According to PET-OMat-S (machine-learned potential), the potassium lithium niobium selenide KLiNb2Se4 (space group P-3m1, no. 164) has a unit cell volume of 167.3 Å³, a number of formula units Z of 1 and a volume per atom of 20.92 Å³.